First-principles data

IrLaCl [P-3m1] by r2SCAN+rVV10, from the Fermi surface → average Drude plasma frequency 0.99 eV
HgSn2As2 [R-3m] by r2SCAN+rVV10, from the Fermi surface → average Drude plasma frequency 5.33 eV